Computed values

formula	method	interfacial work of separation [J/m²]	shortest nearest-neighbour distance across the interface [Å]	interfacial dipole [eV]
monoclinic BaO2H2(001)/orthorhombic SrCaGe(001)	r2SCAN+rVV10	1.07	2.34	-1.69